trigonal Br₆SbSnTl [#149] / PET-OMAD-S (machine-learned potential) / unit cell volume (9 atoms): 330.4 Å³
rhombohedral Hf₃InS₆ [#166] / r2SCAN+rVV10 / unit cell volume (hexagonal axes, 30 atoms): 692.4 Å³